ordered Mg₀.₅Zn₀.₅O (Pna2₁), positive charge carriers (holes) | r2SCAN+SOC | S (900 K, doping 1e+18 cm⁻³): 868 uV/K | S (900 K, doping 1e+19 cm⁻³): 669 uV/K | S (900 K, doping 1e+20 cm⁻³): 471 uV/K | S (900 K, doping 1e+21 cm⁻³): 274 uV/K
ordered Ta₂.₅Nb₀.₅C₂ (P4/m), at 6 GPa | CHGNet 0.3.0 (machine-learned potential) | wavenumber of the lowest-lying optical phonon at the Brillouin zone centre (negative if imaginary): 58.87 1/cm
La₅Y₄Mg (P4/mmm) | r²SCAN | magnetization M: 0.00 μ_B/atom
TiNbMnFe (P4mm) | r2SCAN+SOC | orbital contribution to the Mn magnetic moment with spins oriented along the a axis: 0.002 μ_B
Cs4UCl7 (C2/m) | r2SCAN+U shifted to the HSE06 gap | direct-transition absorption onset at α = 1 × 10⁴ cm⁻¹: 2.83 eV | computed absorption onset relative to the band gap: 0.00 eV | direct-transition absorption onset at α = 10 × 10⁴ cm⁻¹: 6.41 eV | direct contribution to the absorption coefficient at 589 nm: 0.00 per μm | maximum theoretical PV efficiency for a 0.5-micrometer-thick absorber (direct absorption only): 5.9 %
Ca5Al4 (C2/m) | r²SCAN | NN Al–Al separation: 2.59 Å | shortest Ca–Al bond length: 3.23 Å
NaScAs₂O₇ (C2) | r²SCAN | pressure coefficient dω/dp of the highest optical phonon: 6.4 cm-1/GPa | Grüneisen parameter γi of the highest-wavenumber mode: 0.69 | γ_min for phonon modes with ω ≥ 50 cm-1: -1.9 | K: 100 GPa
Zn3STe2 (P1) | LDA | average electron effective mass: 0.09 mₑ
Ag₂HgSnSe₂S₂ (C2) | r2SCAN+SOC (remark: The undoped crystal's own electrons and holes change the coefficient by 10 μV/K or more up to 10¹⁸ per cm³ at 300 K, up to 10¹⁹ at 600 K and up to 10²⁰ at 900 K, and the second set's often at heavier doping and lower temperature too. Those values, of which some even have their sign reversed, hang on the gap, and on giving electrons and holes the same relaxation time. r2SCAN usually makes a gap too narrow. HSE06 gives these bands a gap of 0.74 eV) | undoped electrical conductivity over relaxation time along the best-conducting direction at 300 K: 0.030 ×10¹⁸ per Ω m s | undoped electrical conductivity over relaxation time along the best-conducting direction at 600 K: 0.56 ×10¹⁸ per Ω m s | undoped electrical conductivity over relaxation time along the best-conducting direction at 900 K: 1.8 ×10¹⁸ per Ω m s | intrinsic conductivity per relaxation time σ/τ at 300 K along the second most conductive axis: 0.030 ×10¹⁸ per Ω m s | intrinsic conductivity per relaxation time σ/τ at 600 K along the second most conductive axis: 0.55 ×10¹⁸ per Ω m s | intrinsic conductivity per relaxation time σ/τ at 900 K along the second most conductive axis: 1.7 ×10¹⁸ per Ω m s
LaInWO₆ (P3̄1c) | r²SCAN | ε∞: 4.48 | ionic dielectric constant: 34.7 | refractive index: 2.12 | Δn: 0.167 | normal-incidence reflectance below the band gap: 0.128 | optical polarizability: 16.5 Å³ per formula unit
MgMnSnO₄ (Imma) | r2SCAN+U | gravimetric heat capacity at constant volume (298 K): 0.516 J/g·K
SmCu2Ge2 (I4/mmm), (101) surface, ending in Sm over Cu | r²SCAN | WF: 2.30 eV